Calculated properties

compound, symmetry, method, result
CuTaS3, Pnma, r2SCAN+rVV10, unit cell volume 388.6 Å³; number of formula units Z 4
Fe₆Cd₄O₁₃, Fmm2, PBE+U, cell volume (Z = 4) 1490 Å³
Al₄Ga₂Ag₃, P3̄m1, r2SCAN, cell volume V (9 atoms) 149.2 Å³
NbGa4, Cm, r2SCAN, conventional cell volume 511.8 Å³; number of atoms in the cell 30
GaAgSiSe₄, I4̄, r2SCAN, unit-cell volume (14 atoms) 357.3 Å³; volume per atom 25.52 Å³
Zn₂PbPAs, P4mm, PBEsol, unit cell volume 115.7 Å³; number of formula units Z 1
Sn₂NiAuPd, P3m1, PET-OMat-S (machine-learned potential), cell volume 94.62 Å³; number of atoms in the cell 5; volume per atom 18.92 Å³
Ga₆ZnSiN₈, P4̄2m, PET-MAD-S 1.6 (machine-learned potential), unit cell volume 178.0 Å³; number of formula units Z 1
NaTl2GdF6, I4/m, r2SCAN, unit cell volume 348.4 Å³; number of formula units Z 2
SnNiCu₂, Pmmn, PBEsol, volume of the conventional unit cell 106.1 Å³; number of atoms in the cell 8; volume per atom 13.26 Å³
Cs2Hg6S7, P42nm, HSE06, unit cell volume (Z = 2) 849.9 Å³; volume per atom 28.33 Å³
SnGeSi5C5, Cm, PET-OMat-S (machine-learned potential), volume of the conventional unit cell (24 atoms) 424.0 Å³